1. Zr2Fe2Si2C [C2/m]: r²SCAN distance to the convex hull 52 meV atom⁻¹, cohesive energy 6.02 eV atom⁻¹, N(E_F) 0.29 per eV per atom, unrenormalized Sommerfeld coefficient γ_0 4.83 mJ/(mol K²), mass per unit volume 6.14 g/cm3
2. MnSiAl2 [I4/mmm]: PBEsol+DMFT Sommerfeld coefficient γ 58.56 mJ/(mol K²)
3. Mg15Zn [P-6m2]: r²SCAN distance to the convex hull 19 meV atom⁻¹, cohesive energy 1.69 eV atom⁻¹, N(E_F) 0.34 per eV per atom, unrenormalized Sommerfeld coefficient γ_0 12.6 mJ/(mol K²), mass per unit volume 2.04 g/cm3
4. Ce8Re13B12 [R-3m]: r²SCAN distance to the convex hull 0.0 meV atom⁻¹, cohesive energy 6.61 eV atom⁻¹, N(E_F) 0.86 per eV per atom, unrenormalized Sommerfeld coefficient γ_0 67.0 mJ/(mol K²), mass per unit volume 12.9 g/cm3, formation energy E_f calculated with spin–orbit coupling (SOC) -0.413 eV atom⁻¹
5. IrNi5 [P-62m], (0001)-plane biaxial strain: -1.5%: PBEsol+DMFT Sommerfeld coefficient γ 54.270 mJ/(mol K²)
6. Sc2MgAl [P4/mmm]: r²SCAN distance to the convex hull 37 meV atom⁻¹, cohesive energy 3.60 eV atom⁻¹, N(E_F) 0.50 per eV per atom, unrenormalized Sommerfeld coefficient γ_0 4.76 mJ/(mol K²), mass per unit volume 2.75 g/cm3
7. Hf6Pt7Al16 [Fm-3m]: r²SCAN isochoric molar heat capacity at 50 K 174 J/(mol K), isochoric molar heat capacity at 100 K 377 J/(mol K), isochoric molar heat capacity at 200 K 580 J/(mol K), isochoric molar heat capacity at 298 K 650 J/(mol K), isochoric molar heat capacity at 600 K 705 J/(mol K), isochoric molar heat capacity at 1000 K 716 J/(mol K)
8. BaGeB2S6 [P1]: r²SCAN isochoric molar heat capacity at 50 K 44 J/(mol K), isochoric molar heat capacity at 100 K 98 J/(mol K), isochoric molar heat capacity at 200 K 167 J/(mol K), isochoric molar heat capacity at 298 K 201 J/(mol K), isochoric molar heat capacity at 600 K 235 J/(mol K), isochoric molar heat capacity at 1000 K 244 J/(mol K)
9. cubic BaCl2 [Fm-3m]: r2SCAN+rVV10 isochoric molar heat capacity at 50 K 30.6 J/(mol K), isochoric molar heat capacity at 100 K 56.4 J/(mol K), isochoric molar heat capacity at 200 K 69.3 J/(mol K), isochoric molar heat capacity at 298 K 72.3 J/(mol K), isochoric molar heat capacity at 600 K 74.1 J/(mol K), isochoric molar heat capacity at 1000 K 74.7 J/(mol K); vs observed: BaCl2 (Pnma): heat capacity 75.14 J/(mol K)
10. Sc2SeS [R3m]: GGA-PBEsol standard entropy at 298.15 K 113.40 J/(mol K)
11. MgY3N [Pm-3m]: PET-OMAD-S (machine-learned potential) softest optical mode frequency at q = 0 (negative if unstable) 123.5 cm⁻¹, mean linear expansion coefficient α at 300 K 11.30 ppm/°C, heat-capacity-weighted average of the mode Grüneisen parameters at 300 K 1.494, C_p(300 K) 116.25 J/(mol K), standard entropy at 298.15 K 153.80 J/(mol K)
12. Ca3Al2GeAs [Imm2]: a learned potential, harmonic, at constant volume, without any electrons' part, on a structure that the potential relaxed and DFT didn't harmonic phonon heat capacity at 298 K calculated with a machine-learned potential 163.1 J/(mol K)
13. Zr4AlC2 [Cmcm]: r2SCAN, quasi-harmonic to first order, at constant pressure, with the electrons' part, if any C_P (r²SCAN, T = 300 K) 150.5 J/(mol K)
14. tetragonal SiS2 [I-42d]: r²SCAN softest optical mode frequency at q = 0 (negative if unstable) 125.1 cm⁻¹, mean linear expansion coefficient α at 300 K 8.984 ppm/°C, heat-capacity-weighted average of the mode Grüneisen parameters at 300 K 0.512, C_p(300 K) 61.05 J/(mol K), standard entropy at 298.15 K 68.37 J/(mol K); vs observed: SiS2 (Ibam): heat capacity 77 J/(mol K), standard entropy 80.3 J/(mol K) (298 K)
15. MoWTl2O8 [Immm]: PBEsol+DMFT Sommerfeld coefficient γ 18.07 mJ/(mol K²)
16. Mg2Si2AsP3 [C2]: PET-OMAD-S (machine-learned potential) mean linear expansion coefficient α at 300 K 3.774 ppm/°C, heat-capacity-weighted average of the mode Grüneisen parameters at 300 K 0.463, C_p(300 K) 170.32 J/(mol K), standard entropy at 298.15 K 198.80 J/(mol K)
17. CaCo2SiSb [Fmm2]: PBEsol+DMFT Sommerfeld coefficient γ 11.135 mJ/(mol K²)
18. Au3AlSn2 [Pm]: r²SCAN distance to the convex hull 87 meV atom⁻¹, cohesive energy 3.53 eV atom⁻¹, N(E_F) 0.40 per eV per atom, unrenormalized Sommerfeld coefficient γ_0 5.70 mJ/(mol K²), mass per unit volume 11.63 g/cm3, formation energy E_f calculated with spin–orbit coupling (SOC) -0.146 eV atom⁻¹
19. RuIr2 [P-3m1]: PET-OMAD-S (machine-learned potential) standard entropy at 298.15 K 97.53 J/(mol K)
20. Y4GeAs2Se [P2/m]: r²SCAN distance to the convex hull 12 meV atom⁻¹, cohesive energy 5.30 eV atom⁻¹, N(E_F) 0.12 per eV per atom, unrenormalized Sommerfeld coefficient γ_0 2.24 mJ/(mol K²), mass per unit volume 5.50 g/cm3
21. Na2Cu2PuSe4 [C2/m]: r²SCAN distance to the convex hull 0.0 meV atom⁻¹, cohesive energy 3.70 eV atom⁻¹, N(E_F) 0.45 per eV per atom, unrenormalized Sommerfeld coefficient γ_0 9.54 mJ/(mol K²), mass per unit volume 6.05 g/cm3, formation energy E_f calculated with spin–orbit coupling (SOC) -1.121 eV atom⁻¹
22. YRuCu [Imma]: r²SCAN distance to the convex hull 0.0 meV atom⁻¹, cohesive energy 5.05 eV atom⁻¹, N(E_F) 0.56 per eV per atom, unrenormalized Sommerfeld coefficient γ_0 3.99 mJ/(mol K²), mass per unit volume 8.27 g/cm3
23. Sr2Pt3GaAl4 [P-4m2]: r²SCAN distance to the convex hull 59 meV atom⁻¹, cohesive energy 4.69 eV atom⁻¹, N(E_F) 0.48 per eV per atom, unrenormalized Sommerfeld coefficient γ_0 11.3 mJ/(mol K²), mass per unit volume 7.80 g/cm3, formation energy E_f calculated with spin–orbit coupling (SOC) -0.888 eV atom⁻¹
24. NiAs-type TiAs [P63/mmc]: PBEsol+DMFT Sommerfeld coefficient γ 5.070 mJ/(mol K²)
25. beryllium aluminate (BeAl2O4) [Fd-3m]: r2SCAN, harmonic, at constant volume harmonic heat capacity C_V at 298 K (r2SCAN) 105.0 J/(mol K); vs observed: BeAl2O4 (chrysoberyl, Pnma): heat capacity 105.38 J/(mol K) (298 K)
26. AuCu [Pmmn]: GGA-PBEsol softest optical mode frequency at q = 0 (negative if unstable) 72.54 cm⁻¹, mean linear expansion coefficient α at 300 K 13.95 ppm/°C, heat-capacity-weighted average of the mode Grüneisen parameters at 300 K 2.395, C_p(300 K) 49.98 J/(mol K), standard entropy at 298.15 K 80.48 J/(mol K); vs observed: AuCu (phase not stated): heat capacity 11.9 cal/(mol K) (298.15 K), standard entropy 19.1 cal/(mol K) (298.15 K); AuCu (ordered, face-centred tetragonal, P4/mmm): linear thermal expansion coefficient 13.3 10⁻⁶/K (293 K)
27. Tl2PaBr6 [P2_1/c]: r2SCAN+rVV10 isochoric molar heat capacity at 50 K 149.4 J/(mol K), isochoric molar heat capacity at 100 K 194.4 J/(mol K), isochoric molar heat capacity at 200 K 216.0 J/(mol K), isochoric molar heat capacity at 298 K 220.5 J/(mol K), isochoric molar heat capacity at 600 K 223.2 J/(mol K), isochoric molar heat capacity at 1000 K 224.1 J/(mol K)
28. Ni8Al [I4/mmm], (001) facet, 3.5 Å thin film: PBEsol+DMFT Sommerfeld coefficient γ 224.19 mJ/(mol K²)
29. barium pyrovanadate (Ba2V2O7) [P-1]: r²SCAN vibrational contribution to the entropy at 50 K 31 J/(mol K), vibrational contribution to the entropy at 100 K 88 J/(mol K), vibrational contribution to the entropy at 200 K 186 J/(mol K), vibrational contribution to the entropy at 298 K 263 J/(mol K), vibrational contribution to the entropy at 600 K 427 J/(mol K), vibrational contribution to the entropy at 1000 K 559 J/(mol K)
30. MgPdSn4 [I4/mcm]: r²SCAN distance to the convex hull 141 meV atom⁻¹, cohesive energy 3.28 eV atom⁻¹, N(E_F) 0.39 per eV per atom, unrenormalized Sommerfeld coefficient γ_0 5.58 mJ/(mol K²), mass per unit volume 7.13 g/cm3, formation energy E_f calculated with spin–orbit coupling (SOC) -0.129 eV atom⁻¹
31. SrB2C2 [I4/mcm]: r²SCAN (remark: doubtful: differences from other cells or methods may come from unequal k-meshes, smearings or other settings) mean linear expansion coefficient α at 300 K 6.092 ppm/°C, heat-capacity-weighted average of the mode Grüneisen parameters at 300 K 1.069, C_p(300 K) 70.20 J/(mol K), standard entropy at 298.15 K 64.05 J/(mol K)
32. Co2RuIr [I-4m2]: r²SCAN distance to the convex hull 144 meV atom⁻¹, cohesive energy 5.60 eV atom⁻¹, N(E_F) 1.14 per eV per atom, unrenormalized Sommerfeld coefficient γ_0 10.72 mJ/(mol K²), mass per unit volume 13.68 g/cm3, formation energy E_f calculated with spin–orbit coupling (SOC) 0.112 eV atom⁻¹